{"compound": "ordered KBr0.625Cl0.375", "space_group": "R-3m", "method": "r²SCAN+rVV10", "mh (∥ ab) [m0]": 3.6, "hole effective mass along c [m0]": 12}
{"compound": "tetradymite-type Bi2Te2Se", "space_group": "R-3m", "method": "r²SCAN+rVV10", "mh (∥ ab) [m0]": 0.23, "hole effective mass along c [m0]": 0.31}
{"compound": "Li2NiZrO4", "space_group": "I-4m2", "method": "r²SCAN+U", "mh (∥ ab) [m0]": 1.1, "hole effective mass along c [m0]": 4.5}
{"compound": "NiTi3Sn2(PO4)6", "space_group": "R3", "method": "r²SCAN+U", "hole effective mass along c [m0]": 8.6}
{"compound": "Sr2YCoO6", "space_group": "I4/mmm", "method": "r²SCAN+U", "mh (∥ ab) [m0]": 1.2}
{"compound": "Li3ScF6", "space_group": "P-3c1", "method": "r2SCAN", "mh (∥ ab) [m0]": 28, "hole effective mass along c [m0]": 7.4}
{"compound": "BaSrMgAs2", "space_group": "Cmc21", "method": "r²SCAN+rVV10", "hole effective mass along [100] [m0]": 0.35, "b-axis hole mass mh,b [m0]": 1.6, "hole effective mass along c [m0]": 1.8}
{"compound": "C4H8Br2CdO4Pb2", "space_group": "P-1", "method": "r²SCAN+rVV10", "mh* at 10° from [1−1−1] [m0]": 1.8, "mh* at 22° from [11−1] [m0]": 5.9, "mh* at 23° from [101] [m0]": 8.0}
{"compound": "VP4O12", "space_group": "Pbcn", "method": "r²SCAN+U", "hole effective mass along c [m0]": 5.0}
{"compound": "Sr2ZnTeO6", "space_group": "C2/m", "method": "r2SCAN", "b-axis hole mass mh,b [m0]": 1.2, "effective mass of holes at 3° to the c-axis [m0]": 2.3, "hole mass 3° off the bc-plane normal [m0]": 3.4}
{"compound": "Fr2PbO3", "space_group": "Cmcm", "method": "r2SCAN", "hole effective mass along c [m0]": 4.5, "hole effective mass along [100] [m0]": 16, "b-axis hole mass mh,b [m0]": 21}
{"compound": "YSeI", "space_group": "Pmmn", "method": "r²SCAN+rVV10", "b-axis hole mass mh,b [m0]": 0.76, "hole effective mass along c [m0]": 0.93, "hole effective mass along [100] [m0]": 1.0}
{"compound": "lutetium(III) selenide", "space_group": "Fddd", "method": "r²SCAN+rVV10", "b-axis hole mass mh,b [m0]": 0.65, "hole effective mass along [100] [m0]": 0.67, "hole effective mass along c [m0]": 0.75}
{"compound": "2H-barium manganite", "space_group": "P6_3/mmc", "method": "r²SCAN+U", "mh (∥ ab) [m0]": 3.9, "hole effective mass along c [m0]": 2.8}
{"compound": "K2ZrWN4", "space_group": "I-4", "method": "r2SCAN", "mh (∥ ab) [m0]": 1.2, "hole effective mass along c [m0]": 2.4}
{"compound": "Pd(PO4)(OH)", "space_group": "P-1", "method": "r2SCAN", "mh* at 10° from [11−1] [m0]": 1.5, "mh* at 28° from [101] [m0]": 3.6, "hole effective mass mh* at 20° from the b* axis [m0]": 9.0}
{"compound": "C4H6ClLiO6", "space_group": "P-1", "method": "r²SCAN+rVV10", "effective hole mass along a direction 17° from the a axis [m0]": 22, "mh* at 11° from [1−1−1] [m0]": 36}
{"compound": "YCoB2", "space_group": "Pnma", "method": "r2SCAN", "hole effective mass along c [m0]": 0.88, "b-axis hole mass mh,b [m0]": 1.3, "hole effective mass along [100] [m0]": 1.8}
{"compound": "NaSr2AcO4", "space_group": "P2/m", "method": "r2SCAN", "[10−1] hole mass [m0]": 0.40, "mh* at 2° from [101] [m0]": 13, "b-axis hole mass mh,b [m0]": 24}
{"compound": "CsLuS2", "space_group": "P63/mmc", "method": "r²SCAN+rVV10", "mh (∥ ab) [m0]": 0.75, "hole effective mass along c [m0]": 11}
{"compound": "C19H15BrO3", "space_group": "P-1", "method": "r²SCAN+rVV10", "mh* at 18° from [1−10] [m0]": 2.2, "[110] hole mass [m0]": 3.3}
{"compound": "SrPd(SeO3)2", "space_group": "C2/c", "method": "r2SCAN", "mh* at 26° from [10−1] [m0]": 1.3, "hole mass transverse to that direction [m0]": 2.8}
{"compound": "NaNiP3O9", "space_group": "R3", "method": "r²SCAN+U", "mh (∥ ab) [m0]": 16, "hole effective mass along c [m0]": 24}
{"compound": "Ba2AlSbSe5", "space_group": "Cmc2_1", "method": "r²SCAN+rVV10", "hole effective mass along [100] [m0]": 0.50, "hole effective mass along c [m0]": 0.88, "b-axis hole mass mh,b [m0]": 2.8}
{"compound": "(HBr)(HI)", "space_group": "Cm", "method": "r²SCAN+rVV10", "b-axis hole mass mh,b [m0]": 0.64, "hole effective mass along [100] [m0]": 1.3, "hole effective mass along c [m0]": 10}
{"compound": "C24H28B2CaN16O2", "space_group": "P-1", "method": "r²SCAN+rVV10", "effective hole mass along a direction 5° from the a axis [m0]": 2.7, "hole effective mass mh* at 21° from the b* axis [m0]": 5.5, "valence-band hole effective mass at an angle of 7° to the reciprocal axis c* [m0]": 19}
{"compound": "YNpGe2O8", "space_group": "I-4m2", "method": "r2SCAN", "mh (∥ ab) [m0]": 6.3, "hole effective mass along c [m0]": 45}
{"compound": "Sr2Pb3O8", "space_group": "C2/m", "method": "r2SCAN", "b-axis hole mass mh,b [m0]": 4.4, "effective hole mass along a direction 19° from the a axis [m0]": 5.8, "valence-band hole effective mass at an angle of 19° to the reciprocal axis c* [m0]": 13}
{"compound": "CeBr2Cl6", "space_group": "C2/c", "method": "r²SCAN+rVV10", "hole effective mass along c [m0]": 1.5, "effective mass of holes normal to the (100) plane [m0]": 40, "b-axis hole mass mh,b [m0]": 48}